Computed values

formula & symmetry & functional & result \\
\hline
Zr$_{3}$AlC$_{2}$ MAX phase & P6$_{3}$/mmc & DFT-r2SCAN & cell volume 192.1 Å³; number of formula units Z 2 \\
WAlB & Cmcm & DFT-PBEsol & cell volume 137.8 Å³; number of atoms in the cell 12 \\
Y$_{2}$ZnSnN$_{4}$ & Pm & PET-OMat-S+D3(BJ) (machine-learned potential) & cell volume 125.0 Å³; number of formula units Z 1 \\
RbNiO$_{2}$ & C2/m & r2SCAN+U & cell volume (8 atoms) 103.4 Å³ \\
fcc Ag & - & revPBE & cell volume (4 atoms) 73.60 Å³ \\
ordered Ba$_{0.5}$Ca$_{0.5}$NbO$_{3}$ & P4/mmm & DFT-PBEsol & cell volume 131.0 Å³; number of atoms in the cell 10 \\
NaBiS2 & R-3m & DFT-r2SCAN & cell volume (hexagonal axes, Z = 3) 286.7 Å³; volume per atom 23.89 Å³ \\
β-tridymite SiO$_{2}$ & - & BKS (force field) & cell volume 203.2 Å³; number of atoms in the cell 12; volume per atom 16.93 Å³ \\